With DFT-LDA, we obtain for MgSc<sub>7</sub> in P-6m2 a unit-cell volume of 178.6 Å³ and a number of atoms in the cell of 8.

With r²SCAN+D3, we obtain for CrB-type YSi in Cmcm a unit-cell volume (8 atoms) of 171.2 Å³ and a volume per atom of 21.40 Å³.

Calculations on Y<sub>2</sub>FeGa<sub>6</sub> in Fm-3m with HSE06 hybrid DFT (remark: doubtful) yield a unit-cell volume of 664.4 Å³ and a number of atoms in the cell of 36.

Calculations on Cs2Li4IrO6 in P-3m1 with r2SCAN meta-GGA yield a unit-cell volume (Z = 1) of 171.9 Å³ and a volume per atom of 13.22 Å³.

Calculations on Y<sub>3</sub>BiO<sub>7</sub> in Pnma with r2SCAN meta-GGA yield a unit-cell volume of 608.1 Å³ and a number of atoms in the cell of 44.

With r²SCAN+rVV10, we obtain for hexagonal LaCl3 in P63/m a unit-cell volume of 210.6 Å³ and a number of atoms in the cell of 8.

Calculations on hexagonal WSi<sub>2</sub> with DFT (PBEsol) yield a unit-cell volume (Z = 3) of 120.2 Å³.

With r2SCAN meta-GGA, we obtain for WFeCo in Imma a unit-cell volume (12 atoms) of 149.6 Å³.

With r2SCAN meta-GGA, we obtain for Ra<sub>3</sub>MoN<sub>4</sub> in Pbca a unit-cell volume (Z = 8) of 1482 Å³.

Calculations on LaCuMnGe<sub>2</sub> in I-4m2 with DFT (PBEsol) yield a unit-cell volume (Z = 2) of 180.2 Å³.

With r2SCAN meta-GGA, we obtain for AgMg<sub>2</sub>WO<sub>6</sub> in P1 a unit-cell volume of 113.7 Å³ and a number of formula units Z of 1.

Calculations on Pt3Au2Ag in Amm2 with EAM (force field) yield a unit-cell volume (12 atoms) of 190.3 Å³.